DFT results

[r2SCAN+rVV10] Ga(100)/PbSe(111) interface: shortest distance across the interface = 2.57 Å
[HSE06 + spin-orbit coupling] beta-quartz SiO₂, conduction electrons: S at carrier concentration 1e+18 cm⁻³ and T = 300 K = -410 uV/K, S at carrier concentration 1e+19 cm⁻³ and T = 300 K = -219 uV/K, S at carrier concentration 1e+20 cm⁻³ and T = 300 K = -72 uV/K
[r²SCAN] Ir₆ZnGa₅ in Immm: C11 = 377 GPa, C12 = 182 GPa, C13 = 184 GPa, C22 = 374 GPa, C23 = 181 GPa, C33 = 376 GPa
[r²SCAN] Co₄IrGa₈ in P4/mmm: largest local moment = 1.15 μB, magnetization = 0.00 T, magnitude of the spin polarization at the Fermi level = 0.00 %, energy gain of the FM state over the most stable alternative spin configuration = -23 meV per magnetic atom